Calculated properties

r²SCAN + SOC run on Ti3Mn2Co (P4/mmm) finished: orbital moment per Co atom (M ∥ c) = 0.028 Bohr magnetons
PBEsol run on Rb2PdOSe (Imm2), +5.4% shear strain between [010] and [001] finished: lowest q = 0 optical phonon frequency ν_opt (minus sign if imaginary) = 49.10 1/cm
rigid-ion Morse (force field) run on SrCa2O3 (P-3m1), at a pressure of 2 GPa finished: cell volume per atom = 14.4 Å³ per atom
r2SCAN run on gamma-P3N5 (Imm2), at 600 K finished: upper cut-off frequency enclosing 50% of the integrated spectral thermal conductivity κ(ω) for 100 nm grains = 257 1/cm, upper cut-off frequency enclosing 90% of the integrated spectral thermal conductivity κ(ω) for 100 nm grains = 542 1/cm
HSE06 run on InAl3Ga3P4Sb3 (Cm), -1.5% biaxial strain in the (001) plane finished: lowest q = 0 optical phonon frequency ν_opt (minus sign if imaginary) = 40.60 1/cm
r2SCAN run on CoPd5 (Cmmm), at a pressure of 5 GPa (remark: doubtful) finished: density of states N(E) averaged over approximately EF ± 0.2 eV = 0.955 states/eV per atom, spin polarisation near the Fermi level = -47.43 %
r2SCAN run on Na2TlPuF6 (R3) finished: μ_0M_s = 0.35 T
r2SCAN run on ScZrTe4 (P2/m) finished: ρ = 5.64 g/cm³, energy relative to the most stable decomposition products = 60 meV/atom, cohesion energy = 4.21 eV/atom, electronic DOS g(EF) = 0.36 per eV per atom
r²SCAN+rVV10 run on BiSbSeBr (R-3m) finished: bulk modulus B = 25 GPa
r2SCAN run on RhMo2O6 (P4_2/mnm), neutral O vacancy, O-rich conditions finished: defect formation energy = 3.90 eV
r2SCAN run on Y3CuGa2Al3 (P-62m) finished: optical reflectivity R at 450 nm = 52 %, optical reflectivity R at 550 nm = 52 %, optical reflectivity R at 633 nm = 54 %, optical reflectivity R at 650 nm = 54 %
r²SCAN+rVV10 with HSE06 band edges run on hexagonal BaAgSb(10-10) on a trirutile MgTa2O6(100) substrate finished: Ev(BaAgSb) - Ev(MgTa2O6) = 4.66 eV, Ec(BaAgSb) - Ec(MgTa2O6) = 0.571 eV